Calculated properties

At the LDA level, Ti3WRu3Co [P4mm] shows a magnetic moment of 0.18 Bohr magnetons per atom.

At the r2SCAN level, Pd12Bi3Sb [P4/mmm] shows a ρλ figure of merit along the worst transport axis of 14.0 ×10⁻¹⁶ Ω m².

According to r2SCAN+D3(BJ), C12H16Cl2CuN4O8 [P-1] has a unit cell dimension a of 7.574 Å, a cell length b of 7.779 Å, a lattice constant c of 7.806 Å, a mass density of 1.950 g/cm^3 and a mean nearest-neighbour distance of 1.204 Å.

At the r2SCAN+rVV10 level, BaCa4Se5 [C2/m] (at 600 K) shows a 100 × F_cubic/F_harmonic at classical thermal displacements of 25, a percent of heat-carrying phonon scattering due to four-phonon processes of 13 and a percentage contribution of tunneling to thermal conductivity of 11.

At the r2SCAN level, Ga₂IrSr₈ [C2/m] shows a Vzz at the Ga nucleus of -4.64 ×10²¹ V/m², a η of the EFG at Ga of 0.98, a magnitude of the Ga quadrupole coupling constant of 19.2 MHz and a highest ν_NQR(Ga) of 11.0 MHz.

According to r2SCAN, AuPd₈As₂ [C2/m] has an atomic volume of 16.0 Å3/atom.

At the r2SCAN shifted to the HSE06 gap level, FeMnNbSi [F4̄3m] shows a refractive index extrapolated to infinite wavelength of 4.71, an optical dielectric constant of 22.2, an index of refraction at 589 nm of 6.19, a direct absorption onset at α = 1 μm⁻¹ of 1.86 eV, a calculated E_onset − Eg of 0.90 eV and a direct absorption onset at α = 10 μm⁻¹ of 2.13 eV.

At the r2SCAN+rVV10 with HSE06 band edges level, the point defect Va_Al in AlGa₂Sb₃ [I4̄m2] (in the growth that favours it most) shows a formation energy with the Fermi level at midgap of 1.57 eV.

At the r2SCAN level, Ti₂SrBaO₆ [P4/mmm] shows an elastic bulk modulus of 185 GPa.

At the r2SCAN level, Ni6InAl [P4/mmm] shows an interband part of Im ε(ω) at a photon energy of 0.5 eV of 36, an interband part of Im ε(ω) at a photon energy of 0.75 eV of 60, an interband part of Im ε(ω) at a photon energy of 1 eV of 57, an interband part of Im ε(ω) at a photon energy of 1.25 eV of 51, an interband part of Im ε(ω) at a photon energy of 1.5 eV of 39 and an interband part of Im ε(ω) at a photon energy of 2 eV of 22.

At the PBEsol level, Mn₂Fr₂BrCl₅ [Amm2] (remark: not the ground state) shows a conduction-band effective mass of 1.58 m_e.

According to r2SCAN0, Ca4Mg2As2BiSb [Cm] (remark: doubtful: it includes the strain energy of another functional's geometry) has a ΔE_mix vs. Cmc21 Ca₂MgAsSb and Cmc21 Ca₂MgAsBi of 0.681 meV per atom.

At the r2SCAN+rVV10 level, Rb₄OSe [Fddd] shows a hole effective mass along [010] of 12 m_e, a hole effective mass along the a axis of 20 m_e and a c-axis hole mass mh,c of 25 m_e.

According to PBEsol, Sn₂Ge₂SSe₃ [I4/mmm] (at 3 GPa) has an atomic volume of 22.4 Å3/atom.

At the r2SCAN level, MgNa₄Si₂Se₆ [C2] shows an atomic volume of 23.6 Å3/atom.

According to r2SCAN, CoY₃Ca [Pm3̄m] has an interband part of Im ε(ω) at a photon energy of 0.5 eV of 49, an interband part of Im ε(ω) at a photon energy of 0.75 eV of 30, an interband part of Im ε(ω) at a photon energy of 1 eV of 24, an interband part of Im ε(ω) at a photon energy of 1.25 eV of 21, an interband part of Im ε(ω) at a photon energy of 1.5 eV of 22 and an interband part of Im ε(ω) at a photon energy of 2 eV of 16.